When CsK$_{2}$PdO$_{2}$ in Pnnm is calculated with r2SCAN+rVV10, the n-type DOS effective mass is 9.5 m0, the conduction-band effective DOS at 300 K is 7.3e+20 cm⁻³, the separation between the lowest conduction band and the next one of the same spin is 0.00 eV, the hole eff. mass is 11 m0, the m$_{h}$* (DOS) is 13 m0 and the effective valence band density of states (300 K) is 1.1e+21 cm⁻³.

We ran r2SCAN on Na$_{2}$RhTeO$_{6}$ in R3 and found that its n-type DOS effective mass is 22 m0, its conduction-band effective DOS at 300 K is 2.5e+21 cm⁻³, its separation between the lowest conduction band and the next one of the same spin is 0.01 eV, its hole eff. mass is 40 m0, its m$_{h}$* (DOS) is 18 m0 and its effective valence band density of states (300 K) is 1.9e+21 cm⁻³.

When SrCaLaSbO6 in Pc is calculated with r2SCAN, the n-type DOS effective mass is 0.65 m0, the conduction-band effective DOS at 300 K is 1.3e+19 cm⁻³, the energy offset of the second conduction band from the first is 0.22 eV, the hole eff. mass is 6.0 m0, the m$_{h}$* (DOS) is 8.5 m0 and the effective valence band density of states (300 K) is 6.2e+20 cm⁻³.

We ran r2SCAN+rVV10 on Br4S2Tl2U in C2/m and found that its n-type DOS effective mass is 29 m0, its conduction-band effective DOS at 300 K is 3.8e+21 cm⁻³, its energy offset of the second conduction band from the first is 0.11 eV, its hole eff. mass is 3.5 m0, its m$_{h}$* (DOS) is 4.8 m0 and its effective valence band density of states (300 K) is 2.7e+20 cm⁻³.

When K$_{2}$AgRhBr$_{6}$ in P$\bar{3}$m1 is calculated with r2SCAN+rVV10, the n-type DOS effective mass is 2.6 m0, the conduction-band effective DOS at 300 K is 1.1e+20 cm⁻³, the energy offset of the second conduction band from the first is 0.49 eV, the hole eff. mass is 2.8 m0, the m$_{h}$* (DOS) is 5.2 m0 and the effective valence band density of states (300 K) is 3e+20 cm⁻³.

We ran r2SCAN on N8PuSr3Th3 in R-3m and found that its n-type DOS effective mass is 6.3 m0, its conduction-band effective DOS at 300 K is 4e+20 cm⁻³, its separation between the lowest conduction band and the next one of the same spin is 0.01 eV, its hole eff. mass is 3.3 m0, its m$_{h}$* (DOS) is 2.8 m0 and its effective valence band density of states (300 K) is 1.2e+20 cm⁻³.

When Cs$_{2}$PdICl$_{3}$ in Amm2 is calculated with r2SCAN+rVV10, the n-type DOS effective mass is 1.9 m0, the conduction-band effective DOS at 300 K is 6.8e+19 cm⁻³, the energy offset of the second conduction band from the first is 3.36 eV, the hole eff. mass is 3.6 m0, the m$_{h}$* (DOS) is 5.3 m0 and the effective valence band density of states (300 K) is 3.1e+20 cm⁻³.

We ran r2SCAN on Cm2Cl5 in C2/c and found that its n-type DOS effective mass is 18 m0, its conduction-band effective DOS at 300 K is 2e+21 cm⁻³, its separation between the lowest conduction band and the next one of the same spin is 0.00 eV, its separation between E$_{c}$↑ and E$_{c}$↓ is 0.26 eV, its hole eff. mass is 37 m0 and its m$_{h}$* (DOS) is 13 m0.

When Na$_{3}$Ce$_{3}$ThS$_{8}$ in R$\bar{3}$m is calculated with r2SCAN+rVV10, the n-type DOS effective mass is 11 m0, the conduction-band effective DOS at 300 K is 8.6e+20 cm⁻³, the separation between the lowest conduction band and the next one of the same spin is 0.00 eV, the separation between E$_{c}$↑ and E$_{c}$↓ is 0.04 eV, the m$_{h}$* (DOS) is 19 m0 and the effective valence band density of states (300 K) is 2e+21 cm⁻³.

When K3PaSn2O6 in P-3m1 is calculated with r2SCAN, the n-type DOS effective mass is 6.4 m0, the conduction-band effective DOS at 300 K is 4e+20 cm⁻³, the energy offset of the second conduction band from the first is 0.01 eV, the hole eff. mass is 2.0 m0, the m$_{h}$* (DOS) is 2.1 m0 and the effective valence band density of states (300 K) is 7.5e+19 cm⁻³.

When CrTiWO6 in P42nm is calculated with r2SCAN+U, the n-type DOS effective mass is 1.9 m0, the conduction-band effective DOS at 300 K is 6.7e+19 cm⁻³, the separation between the lowest conduction band and the next one of the same spin is 0.43 eV, the separation between E$_{c}$↑ and E$_{c}$↓ is 0.48 eV, the hole eff. mass is 3.3 m0 and the m$_{h}$* (DOS) is 11 m0.

We ran r2SCAN+U on CaMg$_{30}$MnO$_{32}$ in P4/mmm and found that its n-type DOS effective mass is 0.24 m0, its conduction-band effective DOS at 300 K is 2.9e+18 cm⁻³, its separation between the lowest conduction band and the next one of the same spin is 0.97 eV, its separation between E$_{c}$↑ and E$_{c}$↓ is 0.08 eV, its hole eff. mass is 36 m0 and its m$_{h}$* (DOS) is 7.9 m0.

We ran r2SCAN on Ba3F10Th in Cmcm and found that its n-type DOS effective mass is 1.6 m0, its conduction-band effective DOS at 300 K is 5e+19 cm⁻³, its energy offset of the second conduction band from the first is 0.01 eV, its hole eff. mass is 5.0 m0, its m$_{h}$* (DOS) is 9.5 m0 and its effective valence band density of states (300 K) is 7.4e+20 cm⁻³.

We ran r2SCAN+rVV10 on K$_{2}$BaSn$_{2}$S$_{4}$ in C2/m and found that its n-type DOS effective mass is 0.67 m0, its conduction-band effective DOS at 300 K is 1.4e+19 cm⁻³, its energy offset of the second conduction band from the first is 1.08 eV, its hole eff. mass is 0.65 m0, its m$_{h}$* (DOS) is 3.1 m0 and its effective valence band density of states (300 K) is 1.3e+20 cm⁻³.

We ran r2SCAN+U on Li$_{5}$NiCl$_{8}$ in Cmmm and found that its n-type DOS effective mass is 3.2 m0, its conduction-band effective DOS at 300 K is 1.5e+20 cm⁻³, its separation between E$_{c}$↑ and E$_{c}$↓ is 1.82 eV, its hole eff. mass is 11 m0, its m$_{h}$* (DOS) is 8.5 m0 and its effective valence band density of states (300 K) is 6.3e+20 cm⁻³.

When C$_{12}$H$_{16}$CaN$_{12}$O$_{16}$Rb$_{2}$ in C2/m is calculated with r2SCAN+rVV10, the n-type DOS effective mass is 4.7 m0, the conduction-band effective DOS at 300 K is 2.6e+20 cm⁻³, the energy offset of the second conduction band from the first is 0.02 eV, the hole eff. mass is 23 m0, the m$_{h}$* (DOS) is 18 m0 and the effective valence band density of states (300 K) is 1.9e+21 cm⁻³.

When NaSb$_{2}$ in C2/m is calculated with r2SCAN+rVV10, the n-type DOS effective mass is 0.30 m0, the conduction-band effective DOS at 300 K is 4.1e+18 cm⁻³, the energy offset of the second conduction band from the first is 0.94 eV, the hole eff. mass is 0.24 m0, the m$_{h}$* (DOS) is 0.33 m0 and the effective valence band density of states (300 K) is 4.8e+18 cm⁻³.

We ran r2SCAN on SrSbO2Br in Cmcm and found that its n-type DOS effective mass is 1.1 m0, its conduction-band effective DOS at 300 K is 2.8e+19 cm⁻³, its energy offset of the second conduction band from the first is 0.67 eV, its hole eff. mass is 2.3 m0, its m$_{h}$* (DOS) is 5.1 m0 and its effective valence band density of states (300 K) is 2.9e+20 cm⁻³.

We ran r2SCAN+U on Li$_{6}$CoBr$_{8}$ in Fm$\bar{3}$m and found that its n-type DOS effective mass is 18 m0, its conduction-band effective DOS at 300 K is 1.9e+21 cm⁻³, its separation between the lowest conduction band and the next one of the same spin is 0.43 eV, its hole eff. mass is 2.0 m0, its m$_{h}$* (DOS) is 2.9 m0 and its effective valence band density of states (300 K) is 1.2e+20 cm⁻³.

When Ba$_{2}$CrTaS$_{6}$ in R$\bar{3}$m is calculated with r2SCAN, the n-type DOS effective mass is 1.8 m0, the conduction-band effective DOS at 300 K is 6.1e+19 cm⁻³, the separation between the lowest conduction band and the next one of the same spin is 0.13 eV, the hole eff. mass is 0.70 m0, the m$_{h}$* (DOS) is 0.71 m0 and the effective valence band density of states (300 K) is 1.5e+19 cm⁻³.

When CsRbAuI in R3m is calculated with r2SCAN+rVV10, the n-type DOS effective mass is 0.49 m0, the conduction-band effective DOS at 300 K is 8.6e+18 cm⁻³, the energy offset of the second conduction band from the first is 1.41 eV, the hole eff. mass is 4.9 m0, the m$_{h}$* (DOS) is 12 m0 and the effective valence band density of states (300 K) is 1.1e+21 cm⁻³.

When monoclinic SiP$_{2}$O$_{7}$ is calculated with r2SCAN, the n-type DOS effective mass is 0.53 m0, the conduction-band effective DOS at 300 K is 9.7e+18 cm⁻³, the energy offset of the second conduction band from the first is 0.96 eV, the hole eff. mass is 8.3 m0, the m$_{h}$* (DOS) is 11 m0 and the effective valence band density of states (300 K) is 8.9e+20 cm⁻³.

When SrLaCuS$_{3}$ in Cmcm is calculated with r2SCAN, the n-type DOS effective mass is 0.82 m0, the conduction-band effective DOS at 300 K is 1.9e+19 cm⁻³, the energy offset of the second conduction band from the first is 0.38 eV, the hole eff. mass is 2.1 m0, the m$_{h}$* (DOS) is 2.9 m0 and the effective valence band density of states (300 K) is 1.2e+20 cm⁻³.

We ran r2SCAN+U+rVV10 on NaBiCoCl6 in P-31c and found that its n-type DOS effective mass is 21 m0, its conduction-band effective DOS at 300 K is 2.5e+21 cm⁻³, its separation between the lowest conduction band and the next one of the same spin is 0.62 eV, its hole eff. mass is 9.1 m0, its m$_{h}$* (DOS) is 11 m0 and its effective valence band density of states (300 K) is 9.7e+20 cm⁻³.

When Ba$_{2}$CaMoO$_{6}$ in C2/m is calculated with r2SCAN, the n-type DOS effective mass is 1.9 m0, the conduction-band effective DOS at 300 K is 6.5e+19 cm⁻³, the energy offset of the second conduction band from the first is 0.77 eV, the hole eff. mass is 3.2 m0, the m$_{h}$* (DOS) is 11 m0 and the effective valence band density of states (300 K) is 9.4e+20 cm⁻³.

When ordered Mg$_{0.5}$Hg$_{0.5}$S in Cm is calculated with r2SCAN, the n-type DOS effective mass is 0.19 m0, the conduction-band effective DOS at 300 K is 2e+18 cm⁻³, the energy offset of the second conduction band from the first is 1.02 eV, the hole eff. mass is 1.3 m0, the m$_{h}$* (DOS) is 2.2 m0 and the effective valence band density of states (300 K) is 8.5e+19 cm⁻³.

When CuMn$_{2}$O$_{6}$ in P$\bar{3}$1m is calculated with r2SCAN+U+rVV10, the n-type DOS effective mass is 4.5 m0, the conduction-band effective DOS at 300 K is 2.4e+20 cm⁻³, the separation between the lowest conduction band and the next one of the same spin is 0.22 eV, the hole eff. mass is 3.2 m0, the m$_{h}$* (DOS) is 3.2 m0 and the effective valence band density of states (300 K) is 1.5e+20 cm⁻³.

We ran r2SCAN on NaLi$_{2}$PdF$_{8}$ in P2/m and found that its n-type DOS effective mass is 8.2 m0, its conduction-band effective DOS at 300 K is 5.9e+20 cm⁻³, its separation between the lowest conduction band and the next one of the same spin is 1.18 eV, its separation between E$_{c}$↑ and E$_{c}$↓ is 1.27 eV, its hole eff. mass is 6.2 m0 and its m$_{h}$* (DOS) is 8.2 m0.

When C$_{10}$H$_{8}$N$_{4}$I$_{4}$ in P$\bar{1}$ is calculated with r2SCAN+rVV10, the n-type DOS effective mass is 7.3 m0, the conduction-band effective DOS at 300 K is 5e+20 cm⁻³, the energy offset of the second conduction band from the first is 0.96 eV, the hole eff. mass is 4.3 m0, the m$_{h}$* (DOS) is 6.7 m0 and the effective valence band density of states (300 K) is 4.4e+20 cm⁻³.

When K$_{2}$LiRuF$_{6}$ in I4/mmm is calculated with r2SCAN, the n-type DOS effective mass is 34 m0, the conduction-band effective DOS at 300 K is 4.9e+21 cm⁻³, the separation between the lowest conduction band and the next one of the same spin is 1.51 eV, the hole eff. mass is 8.7 m0, the m$_{h}$* (DOS) is 9.2 m0 and the effective valence band density of states (300 K) is 7e+20 cm⁻³.

When Zn2MnTe3 in P3m1 is calculated with r2SCAN+rVV10, the n-type DOS effective mass is 0.95 m0, the conduction-band effective DOS at 300 K is 2.3e+19 cm⁻³, the separation between the lowest conduction band and the next one of the same spin is 0.02 eV, the hole eff. mass is 0.64 m0, the m$_{h}$* (DOS) is 1.4 m0 and the effective valence band density of states (300 K) is 4e+19 cm⁻³.

When La$_{2}$CdPtO$_{6}$ in P2$_{1}$/c is calculated with r2SCAN, the n-type DOS effective mass is 2.2 m0, the conduction-band effective DOS at 300 K is 8.3e+19 cm⁻³, the energy offset of the second conduction band from the first is 0.00 eV, the hole eff. mass is 2.1 m0, the m$_{h}$* (DOS) is 3.6 m0 and the effective valence band density of states (300 K) is 1.7e+20 cm⁻³.